Computed values

Ti2V3Si4 (space group P21/c), (100) surface, 12.1 Å film
functional: r²SCAN
D(E) averaged from about 0.2 eV below to about 0.2 eV above EF: 0.499 states/eV per atom